At the derived from HSE06, and from the study of self-trapping (r2SCAN+rVV10, with the carrier's self-interaction removed) level, Sb4O5Br2 [P21/c, No. 14] shows a theoretical band-gap energy reduced by the depth of the small hole polaron level of 2.31 eV.